First-principles data

Calculations on TeS2 (space group C2) with r2SCAN+rVV10 yield a volume of the unit cell (Z = 2) of 162.0 Å³.
With DFT (LDA), we obtain for hexagonal B$_2$NSb (space group No. 187) a cell volume V of 58.13 Å³, a number of formula units Z of 1 and a volume per atom of 14.53 Å³.
Calculations on CdI2-type stannic selenide with PBEsol+D3(BJ) yield a unit cell volume (3 atoms) of 71.29 Å³.
Calculations on SnHfGe2 (space group P3m1) with DFT-PBEsol yield a volume of the unit cell of 337.3 Å³ and a number of formula units Z of 3.
Calculations on rhombohedral cesium hexabromouranate(V) (space group No. 166) with r2SCAN+U yield a unit cell volume (hexagonal axes, 24 atoms) of 949.9 Å³ and a volume per atom of 39.58 Å³.
With r2SCAN+rVV10, we obtain for VNiSb (space group F-43m) a unit-cell volume of 199.7 Å³ and a number of atoms in the cell of 12.
Calculations on monoclinic Sc$_4$AlSeS$_2$ (space group No. 10) with DFT-PBEsol yield a unit-cell volume of 149.5 Å³ and a number of formula units Z of 1.
Calculations on orthorhombic cadmium zirconate (space group No. 62) with DFT-PBEsol yield a unit cell volume (20 atoms) of 250.9 Å³.
With DFT-r2SCAN, we obtain for Ba3RhIn (space group C2/m) a conventional cell volume (20 atoms) of 787.8 Å³.
With DFT-r2SCAN, we obtain for orthorhombic lanthanum iridium oxide (LaIrO$_3$) (space group No. 62) a unit-cell volume (20 atoms) of 254.6 Å³.
Calculations on tetragonal zirconium niobium carbide (Zr$_4$NbC$_5$) (space group No. 87) with DFT-HSE06 yield a unit cell volume of 249.2 Å³ and a number of atoms in the cell of 20.
With DFT-r2SCAN, we obtain for Sr2Ni3Ge2 (space group R-3m) a conventional cell volume (hexagonal axes) of 443.9 Å³ and a number of formula units Z of 3.
With DFT-r2SCAN, we obtain for tetragonal strontium vanadium selenide (Sr$_2$VSe$_4$) (space group No. 139) a conventional cell volume of 370.7 Å³ and a number of atoms in the cell of 14.
With DFT-r2SCAN, we obtain for monoclinic CaLaZnSbO$_6$ (space group No. 8) a unit cell volume (Z = 2) of 249.0 Å³ and a volume per atom of 12.45 Å³.
Calculations on tetragonal gold manganese antimonide (AuMnSb) (space group No. 119) with DFT-PBE yield a cell volume (Z = 2) of 133.3 Å³.
With AM05, we obtain for rock salt lanthanum mononitride a unit cell volume (8 atoms) of 145.0 Å³ and a volume per atom of 18.13 Å³.
Calculations on rhombohedral rubidium indium bismuth chloride (Rb$_2$InBiCl$_6$) (space group No. 146) with SevenNet-l3i5 (machine-learned potential) yield a unit-cell volume (hexagonal axes) of 1074 Å³ and a number of atoms in the cell of 30.
With DFT-HSE06, we obtain for tetragonal scandium platinum silicide (ScPt$_2$Si$_2$) (space group No. 139) a unit cell volume (10 atoms) of 159.5 Å³.
Calculations on triclinic AuTeH (space group No. 2) with rVV10 yield a volume of the unit cell of 150.3 Å³, a number of atoms in the cell of 6 and a volume per atom of 25.05 Å³.
Calculations on monoclinic ditantalum pentoxide (space group No. 12) with DFT-PBEsol (remark: doubtful: two programs disagree under PBEsol) yield a unit cell volume of 250.9 Å³ and a number of atoms in the cell of 14.
Calculations on orthorhombic HVO$_2$ (space group No. 63) with DFT-r2SCAN yield a unit cell volume of 137.5 Å³ and a number of atoms in the cell of 16.
With DFT-PBEsol, we obtain for trigonal lithium manganese nitride (Li$_2$MnN$_2$) (space group No. 164) a cell volume V (5 atoms) of 41.01 Å³.
Calculations on TmHg (space group Pm-3m) with DFT-r2SCAN yield a volume of the conventional unit cell of 50.33 Å³ and a number of atoms in the cell of 2.
Calculations on NbMoSiC3 (space group P3m1) with PET-OMat-S (machine-learned potential) yield a volume of the unit cell (Z = 2) of 152.3 Å³ and a volume per atom of 12.69 Å³.
With PET-OMAD-S+D3(BJ) (machine-learned potential), we obtain for hexagonal bismuth tellurium chloride (space group No. 186) a unit-cell volume (Z = 2) of 180.9 Å³ and a volume per atom of 30.15 Å³.
Calculations on tetragonal cesium lithium zinc fluoride (CsLiZnF$_4$) (space group No. 123) with MACE-MPA-0 (machine-learned potential) yield a cell volume V (Z = 1) of 119.9 Å³.
Calculations on monoclinic potassium chromium manganese phosphide (K$_3$CrMn$_2$P$_3$) (space group No. 12) with DFT-r2SCAN yield a unit cell volume (36 atoms) of 817.9 Å³.
With DFT-r2SCAN, we obtain for tetragonal intermetallic K$_3$Au$_2$ (space group No. 136) a unit-cell volume of 687.6 Å³ and a number of atoms in the cell of 20.
With PET-OMat-S (machine-learned potential), we obtain for trigonal Cd$_4$Zn$_4$S$_7$Se (space group No. 156) a conventional cell volume of 376.1 Å³ and a number of formula units Z of 1.
Calculations on copper with DFT-PBE yield a conventional cell volume of 48.01 Å³, a number of atoms in the cell of 4 and a volume per atom of 12.00 Å³.
With DFT-HSE06, we obtain for monoclinic WMo$_3$P$_6$Sb$_2$ (space group No. 8) a unit cell volume of 385.2 Å³ and a number of formula units Z of 2.
Calculations on monoclinic Ti$_3$Re$_3$Si$_2$B (space group No. 6) with DFT-r2SCAN yield a unit cell volume (Z = 2) of 243.0 Å³.